rhombohedral ZrV₃O₆ (R3̄) by MACE-MPA-0 (machine-learned potential) => Hill shear modulus 44.22 GPa, polycrystalline Young's modulus (Hill) 118.4 GPa, elastic constant C11 172.9 GPa, elastic constant C12 88.08 GPa, elastic constant C13 98.11 GPa, elastic constant C33 193.1 GPa
rock-salt InAs (Fm3̄m) by r2SCAN => superconducting gap Δ 1.4 meV, relative variation of the superconducting energy gap Δ 57 %, London magnetic penetration depth 42 nm, coherence length in the superconducting state 61 nm, Sommerfeld constant γ including the electron-phonon factor (1 + λ) 5.6 mJ/(K² mol of formula units), density of states at the Fermi level for both spins 0.56 per eV per atom
perovskite BaSnO₃, point defect Baᵢ by HSE06 (remark: further charges may be stable) => (2+/+) double donor level above the valence band 2.48 eV, (2+/+) double donor level below the conduction band 0.03 eV, (+/0) donor level above the valence band 2.51 eV, (+/0) donor level below the conduction band 0.00 eV
monoclinic FeCo₂Se₄ (C2/m) by PBEsol => near-Fermi-level density of states (DOS, window half-width ≈ 0.2 eV) 0.675 states/eV per atom, spin polarisation in the vicinity of the Fermi level -15.25 %, max. atomic spin moment ms 0.968 μB